* rhombohedral AsB2Sb in No. 160, neutral As vacancy defect (v_As), 28-atom cell: r2SCAN net spin magnetic moment per cell 1 μB, maximum atom-resolved spin moment 0.237 μB
* trigonal As3LuY2 in No. 164: r2SCAN magnetization M 0.00 μB per atom
* LaScGeH in I4/mmm: PBEsol volumetric mass density 5.60 g cm⁻³, density of states at the Fermi level 0.41 per eV per atom
* tetragonal HgTe2Zn in No. 115: PBEsol bulk modulus B_0 46 GPa
* hexagonal CMoSiTi in No. 186: r2SCAN E_f -0.59 eV atom⁻¹
* zinc-blende ZnSe in F-43m, -1% uniaxial strain along [111]: HSE06@PBE computed minimum direct band gap 2.360 eV; vs measured: unstrained ZnSe (sphalerite, F-43m): band gap = 2.58 eV (at Γ)
* cubic AgAlCu in No. 216: LDA E_f 0.08 eV atom⁻¹
* monoclinic Mo2NbSrTe3 in No. 6: r2SCAN magnetization M 0.00 μB per atom